First-principles data

| formula | symmetry | system | theory | remark | result | measured |
|---|---|---|---|---|---|---|
| Li2O | Fm-3m | - | B3LYP | - | bulk elastic modulus 87 GPa | bulk modulus 89 GPa (room temperature or extrapolated to static limit) |
| orthorhombic PtPd$_2$B | Imm2, #44 | - | r2SCAN | - | nearest-neighbour Pt–B distance 2.11 Å; nearest-neighbour Pd–B distance 2.17 Å | - |
| monoclinic MnMoF$_5$ | C2/c, #15 | - | PBEsol | - | atomic volume 14 A^3/atom | - |
| Na5Y4Si4O16F | I-4 | - | r2SCAN | - | elastic stiffness C11 183 GPa; elastic stiffness C12 84.5 GPa; elastic stiffness C13 73.9 GPa; elastic stiffness C33 218 GPa; elastic stiffness C44 54.9 GPa; elastic stiffness C66 49.6 GPa | - |
| monoclinic LaMn$_4$O$_{10}$B$_3$ | Cm, #8 | - | r2SCAN+U | - | per-atom electron population of the occupied La(5d) states 1.1; lanthanum 5d band centre (filled states only, valence band top at zero) -3.97 eV; per-atom electron population of the occupied La(4f) states 0.2; lanthanum 4f band centre (filled states only, valence band top at zero) -2.76 eV; per-atom electron population of the occupied Mn(3d) states 5.2; manganese 3d band centre (filled states only, valence band top at zero) -2.59 eV | - |
| cubic Nb$_2$SrBaO$_6$ | Fm$\bar{3}$m, #225 | pressure: 10 GPa | AM05 | - | atomic volume 13 A^3/atom | - |
| triclinic BaCo$_2$P$_4$O$_{14}$ | P$\bar{1}$, #2 | - | HSE06 | - | magnitude of the largest Co magnetic moment within atomic spheres 3.16 Bohr magnetons | - |
| cubic InCo$_4$Se$_8$ | F$\bar{4}$3m, #216 | - | r2SCAN | - | magnetization M 0.0 μ_B/atom | - |
| orthorhombic Nb$_2$Ba$_2$TeO$_{10}$ | Pbca, #61 | - | r2SCAN | - | bulk elastic modulus 82 GPa | - |
| monoclinic In$_5$Bi$_3$S$_{12}$ | C2/m, #12 | In self-interstitial, at the chemical potential limit most favorable to the defect | r2SCAN with HSE06 band edges | further charges may be stable | defect formation energy ΔH$_D$,q (q = +3, E$_F$ = E$_V$) -3.29 eV; defect formation energy ΔH$_D$,q (q = +2, E$_F$ = E$_V$) -2.07 eV; defect formation energy ΔH$_D$,q (q = +1, E$_F$ = E$_V$) -0.95 eV | - |
| trigonal CdMg$_2$O$_3$ | P$\bar{3}$m1, #164 | - | r2SCAN | - | formation energy from the elements -2.3 eV atom⁻¹ | - |
| rhombohedral SnPtRh$_2$Sc$_4$ | R$\bar{3}$m, #166 | - | r2SCAN | - | EFG V$_{zz}$ (Rh) -0.09 ×10²¹ V/m²; quadrupole asymmetry parameter for rhodium 0.00; EFG V$_{zz}$ (Sn) -1.27 ×10²¹ V/m²; quadrupole asymmetry parameter for tin 0.00 | - |
| triclinic V$_2$PdS$_4$ | P$\bar{1}$, #2 | - | r2SCAN | - | E_above_hull 56 meV per atom; E$_{coh}$ 4.57 eV atom⁻¹; mass density 4.61 g cm⁻³ | - |
| orthorhombic Cu$_3$YLa | Cmcm, #63 | - | r2SCAN | - | Fermi-level DOS projected onto La 5d orbitals (per eV per La atom) 1.06; Fermi-level DOS projected onto La 4f orbitals (per eV per La atom) 0.11; Fermi-level DOS projected onto Y 4d orbitals (per eV per Y atom) 1.22; Fermi-level DOS projected onto Cu 3d orbitals (per eV per Cu atom) 0.069 | - |
| triclinic Sn$_8$Zn$_{16}$AuSi$_8$P$_{31}$ | P1, #1 | - | r2SCAN | - | magnetization M 0.0 μ_B/atom | - |
| Ag3CdCl6 | P21/c | - | r2SCAN | - | nearest-neighbour Ag–Cl distance 2.55 Å; nearest-neighbour Cd–Cl distance 2.59 Å | - |
| half-Heusler RhScTe | - | (001) biaxial strain, ε = +1.5% | r2SCAN | - | lowest optical-branch frequency at the BZ center (negative for an imaginary mode) 160.0 cm⁻¹ | - |
| Hf$_3$Si$_2$/Si(111) interface, with Au segregation | - | - | r2SCAN with HSE06 band edges | this method failed its lab check | Φ$_{Bn}$ 0.44 eV; Φ$_{Bp}$ 0.68 eV | - |
| cubic STO | Pm$\bar{3}$m, #221 | Ni at the Ti position | r2SCAN with HSE06 band edges | further charges may be stable; The perfect crystal gains by a distortion that a defect or a carrier set off in another calculation, so it is probably unstable at 0 K, and these numbers are for the undistorted form | (0/1-) charge transition level above the VBM 1.48 eV; (0/1-) charge transition level below the CBM 1.86 eV; (1-/2-) charge transition level above the VBM 1.49 eV; (1-/2-) charge transition level below the CBM 1.85 eV | - |
| tetragonal Pt$_4$Pd$_2$Mg$_2$B | I4/mmm, #139 | - | r2SCAN | - | per-atom electron population of the occupied Pd(4d) states 9.4; band center ε_4d − E$_F$ of occupied Pd states -2.80 eV; per-atom electron population of the occupied Pt(5d) states 9.1; band center ε_5d − E$_F$ of occupied Pt states -3.13 eV; per-atom electron population of the occupied B(2p) states 2.5; band center ε_2p − E$_F$ of occupied B states -5.36 eV | - |
| Mn4OF6 | P42/nmc | (201) surface, ending in 3 F over O, 3 F and 4 Mn | r2SCAN+U | - | calculated surface bandgap E$_g$ 2.90 eV | - |
| tetragonal magnesium boron nitride | P4/mmm, #123 | p-type transport | r2SCAN + spin-orbit coupling | The undoped crystal's own electrons and holes change the coefficient by 10 μV/K or more up to 10¹⁸ per cm³ at 600 K and up to 10¹⁹ at 900 K, and the second set's often at heavier doping and lower temperature too. Those values, of which some even have their sign reversed, hang on the gap, and on giving electrons and holes the same relaxation time. r2SCAN usually makes a gap too narrow. HSE06 gives these bands a gap of 1.26 eV | S (900 K, doping 1e+18 cm⁻³) -32 uV/K; S (900 K, doping 1e+19 cm⁻³) 428 uV/K; S (900 K, doping 1e+20 cm⁻³) 413 uV/K; S (900 K, doping 1e+21 cm⁻³) 217 uV/K | - |
| hexagonal Ti$_4$C$_2$PSe | P$\bar{6}$m2, #187 | Ge at the C position, 1 out of 8 | HSE06 | - | density of states within about 0.4 eV of the Fermi energy 0.316 states/eV per atom | - |
| cubic La$_4$Ge$_3$ | I$\bar{4}$3d, #220 | - | r2SCAN | - | average Bader volume of La 25.0 Å³; average Bader volume of Ge 35.8 Å³ | - |